Computed values

formula	symmetry	theory	result
Mg2CdTe3	Cmc21	r²SCAN	conventional cell volume (Z = 4) 823.0 Å³
Cd2MgS2Te	Cm, #8	SevenNet-0 (machine-learned potential)	conventional cell volume (Z = 2) 338.2 Å³; volume per atom 28.18 Å³
ordered In0.5Ga0.5Sb	R3m, #160	PET-OMAD-S (machine-learned potential)	conventional cell volume (hexagonal axes) 757.2 Å³; number of atoms in the cell 24; volume per atom 31.55 Å³
Sn2Si3	Cm	PET-OMat-S (machine-learned potential)	conventional cell volume 516.4 Å³; number of formula units Z 4
Al4ZnSb4S	R3m, #160	SevenNet-0 (machine-learned potential)	conventional cell volume (hexagonal axes, Z = 3) 850.5 Å³
zirconium tribromide (ZrBr3)	C2/m, #12	optB86b-vdW	conventional cell volume 476.5 Å³; number of atoms in the cell 16; volume per atom 29.78 Å³
Zr3Pd5	P4/mmm	r²SCAN	conventional cell volume 140.5 Å³; number of formula units Z 1; volume per atom 17.56 Å³
Ta2InSe4	R-3m, #166	r²SCAN	conventional cell volume (hexagonal axes) 495.2 Å³; number of formula units Z 3
V2TaAg2S6	P-1, #2	r²SCAN	conventional cell volume (11 atoms) 218.7 Å³; volume per atom 19.88 Å³
CrB-type niobium monoboride	-	r2SCAN+D3(BJ)-ATM	conventional cell volume 90.67 Å³; number of atoms in the cell 8
Sn5Ge4Si3	P3m1, #156	PET-OMat-S (machine-learned potential)	conventional cell volume (12 atoms) 335.0 Å³
ordered Al0.75Ga0.25Sb0.5As0.5	Fmm2, #42	PET-OMAD-S (machine-learned potential)	conventional cell volume 826.5 Å³; number of atoms in the cell 32
niobium dioxide (NbO2)	C2/m, #12	r²SCAN	conventional cell volume (Z = 8) 324.6 Å³
Ga7AuY2	P4mm, #99	r²SCAN	conventional cell volume 191.6 Å³; number of formula units Z 1
TlBi2O4F	C2/m, #12	SevenNet-0 (machine-learned potential)	conventional cell volume (16 atoms) 241.3 Å³
zincblende zinc sulfide	-	PBEsol	conventional cell volume (8 atoms) 153.2 Å³; volume per atom 19.15 Å³